Q: What does r2SCAN+U give for Ba$_{2}$Fe$_{2}$As$_{4}$O$_{11}$ [I4/mcm, #140]?
A: The Pugh's ductility index (B/G) is 1.88, the compressional wave velocity is 4.89 km s⁻¹, the transverse sound velocity is 2.73 km s⁻¹, the average sound velocity is 3.03 km s⁻¹, the Debye temp. is 358 K and the κ$_{L}$,min is 0.90 W/m-K.

Task: estimate the r2SCAN+U result for ZnNiSnO(PO$_{4}$)$_{2}$ [Pnma, #62].
Answer: saturation magnetisation μ_0M_s 0.14 T

Q: What does r2SCAN give for Hf$_{2}$NiZnN [P4/nmm, #129]?
A: The absolute value of eQV_zz/h at the zinc nucleus is 15.5 MHz, the frequency of the uppermost Zn NQR line is 4.66 MHz, the N-site V$_{zz}$ is -3.37 ×10²¹ V/m², the η of the EFG at N is 0.00, the absolute value of eQV_zz/h at the nitrogen nucleus is 1.66 MHz and the frequency of the uppermost N NQR line is 1.25 MHz.

Q: What does r2SCAN+rVV10 shifted to the HSE06 gap give for SrGe$_{2}$As$_{2}$ [P4$_{2}$mc, #105]?
A: The theoretical absorption onset energy minus bandgap is 0.99 eV, the direct-transition absorption onset at α = 10 × 10⁴ cm⁻¹ is 1.98 eV, the α$_{direct}$ at λ = 589 nm is 18 per μm and the theoretical maximum power conversion efficiency of a 0.5 μm thick solar cell from direct absorption is 7.0 %.

Task: estimate the r2SCAN+SOC result for Sc$_{2}$InAl$_{3}$N$_{6}$ [Pm, #6] (remark: doubtful: it includes the strain energy of another functional's geometry).
Answer: E$_{f}$ -1.31 eV atom⁻¹

Task: estimate the r2SCAN result for Pa2MgIr2 [P4/mbm].
Answer: Mg-site V$_{zz}$ 0.77 ×10²¹ V/m², η of the EFG at Mg 0.00, absolute value of eQV_zz/h at the magnesium nucleus 3.69 MHz and frequency of the uppermost Mg NQR line 1.11 MHz

Q: What does r2SCAN give for Cd$_{2}$ZrSnO$_{6}$ [R3, #146]?
A: The energy above hull (E$_{hull}$) is 32 meV/atom, the E$_{coh}$ is 4.99 eV atom⁻¹, the density is 6.95 g/cm^3 and the heat of formation with spin-orbit effects included is -2.172 eV atom⁻¹.

Task: estimate the r2SCAN result for Fe$_{4}$Ni$_{5}$ [I4/mmm, #139].
Answer: ⟨γ⟩_Wulff 2.42 J m⁻², particle flatness (Wulff model) 1.04, elongation of the Wulff polyhedron 1, sphericity Ψ of the equilibrium particle shape 0.95 and 5 nm particle formation energy 0.119 eV atom⁻¹